Computed values

orthorhombic YPTe (Pnma, no. 62) by hybrid DFT (HSE06) => calculated Eg^dir 0.92 eV, calculated band gap including spin-orbit coupling 0.36 eV, calculated minimum vertical band gap in the presence of SOC 0.86 eV
alpha-Mg3Sb2 by hybrid DFT (HSE06) => calculated Eg^dir 1.82 eV, calculated band gap including spin-orbit coupling 0.49 eV, calculated minimum vertical band gap in the presence of SOC 1.70 eV; vs experimental value: band gap = 0.82 eV (α, 298 K)
MgPdCu2H4 (I-42m) by hybrid DFT (HSE06) => calculated Eg^dir 1.87 eV, calculated band gap including spin-orbit coupling 0.82 eV, density 5.94 g/cc, energy above the convex hull of competing phases 66 meV atom⁻¹
tetragonal Rb4SiS4 (P4_2/nmc, no. 137) by hybrid DFT (HSE06) => calculated Eg^dir 3.85 eV, calculated band gap including spin-orbit coupling 3.83 eV
rhombohedral Rb3B6O10Cl (R3m, no. 160) by hybrid DFT (HSE06) => calculated Eg^dir 6.86 eV, calculated band gap including spin-orbit coupling 6.83 eV
CaZnO2 (P3121) by DFT (r2SCAN) => calculated Eg^dir 2.93 eV
Cu3B7O13Br (F-43c) by hybrid DFT (HSE06) => calculated Eg^dir 3.16 eV
Y2SbO5 (P-1) by r2SCAN+rVV10 => calculated Eg^dir 1.76 eV